Simulation summary

CaGe3Br8 (#166) by r2SCAN+rVV10 => unit-cell volume (hexagonal axes) 1074 Å³, number of atoms in the cell 36
BaRhIrGa2 (#119) by r²SCAN => cell volume (10 atoms) 206.7 Å³, volume per atom 20.67 Å³
TaSbO5 (#6) by SevenNet-l3i5 (machine-learned potential) (remark: doubtful) => volume of the conventional unit cell (Z = 1) 98.97 Å³, volume per atom 14.14 Å³
Ni2Zn2Ge (P-3m1) by GGA-PBEsol => conventional cell volume (5 atoms) 66.59 Å³
NaMgAlH6 (P-31c) by r²SCAN => unit cell volume (18 atoms) 196.4 Å³
NaTaO3 (#160) by r2SCAN+rVV10 => conventional cell volume (hexagonal axes) 183.3 Å³, number of formula units Z 3
MnFePt6 (P4/mmm) by PET-OMat-S (machine-learned potential) => unit cell volume (8 atoms) 120.2 Å³, volume per atom 15.03 Å³
spherocobaltite (CoCO3) by HSE06+D3 (remark: D3 may have made this false) => unit-cell volume (hexagonal axes) 276.6 Å³, number of formula units Z 6
UAsN (#139) by r2SCAN+rVV10 => cell volume V 215.3 Å³, number of atoms in the cell 12
Ti4CN3 (#166) by r²SCAN => cell volume V (hexagonal axes) 231.4 Å³, number of atoms in the cell 24
famatinite-type Cu3SbSe4 by AM05 => cell volume V (Z = 2) 356.8 Å³
PbAgBi (#36) by MACE-MPA-0 (machine-learned potential) => unit cell volume (Z = 4) 348.8 Å³
TlTi3Te6 (P-3m1) by r²SCAN => volume of the conventional unit cell (10 atoms) 287.4 Å³
LaO(NO3) (#155) by r²SCAN => cell volume (hexagonal axes, 54 atoms) 697.7 Å³
alpha-PdSn2 by vdW-DF-cx => conventional cell volume (Z = 16) 1035 Å³
AuCoO2 (#166) by GGA-PBEsol => unit-cell volume (hexagonal axes, 12 atoms) 129.3 Å³
LiBeH3 (#5) by r²SCAN => unit cell volume (20 atoms) 181.8 Å³
Ir5Sn2 (#123) by mBEEF => unit cell volume (7 atoms) 115.5 Å³
Hf3Zr3N4 (#12) by GGA-PBE => unit cell volume 285.7 Å³, number of formula units Z 2
PtPd15 (P-6m2) by SevenNet-l3i5 (machine-learned potential) => unit cell volume (16 atoms) 248.0 Å³
Ba2Y2LiAg3 (#107) by HSE => volume of the unit cell (Z = 2) 474.1 Å³
PbScInBr6 (#149) by r2SCAN+rVV10 => unit cell volume (Z = 1) 314.4 Å³
Tl2ZnS2 (Ibam) by PET-OMAD-S (machine-learned potential) => conventional cell volume (Z = 4) 503.4 Å³
ZrSn2O6 (#58) by r²SCAN => volume of the unit cell 222.7 Å³, number of formula units Z 2, volume per atom 12.37 Å³
CsZnTlCl4 (I4mm) by rMS-RPBEl => volume of the conventional unit cell 486.5 Å³, number of formula units Z 2
KNaHgTe2 (#156) by r²SCAN => cell volume 172.5 Å³, number of atoms in the cell 5
La6Hf2Sc (#71) by PET-OMat-S (machine-learned potential) => volume of the conventional unit cell (18 atoms) 568.9 Å³
CuSnAl4O8 (#12) by SevenNet-l3i5 (machine-learned potential) => conventional cell volume (Z = 2) 295.8 Å³
Ba2In2Se5 (#61) by revPBE+D3 => cell volume (72 atoms) 2161 Å³, volume per atom 30.02 Å³
GaAlAsSb (#10) by GGA-PBEsol => unit cell volume (8 atoms) 211.2 Å³, volume per atom 26.40 Å³
Ca4Au3Bi (#166) by HSE => unit cell volume (hexagonal axes) 634.3 Å³, number of formula units Z 3, volume per atom 26.43 Å³
RbRaZn2Sb4 (P4mm) by r2SCAN+rVV10 => cell volume (8 atoms) 254.0 Å³